## Eu5Re2O12 (space group C2/m)
DFT (r2SCAN) results
plasma frequency: 0.34 eV
rms Fermi velocity: 0.27 ×10⁵ m/s
resistivity times mean free path: 126 ×10⁻¹⁶ Ω m²
lowest plasma frequency: 0.22 eV
highest plasma frequency: 0.44 eV
resistivity times mean free path along best axis: 82.6 ×10⁻¹⁶ Ω m²